r2SCAN predicts that Sr$_7$ZnTa$_{32}$O$_{88}$ [P312] has a magnetic moment per formula unit of 0.00 μB.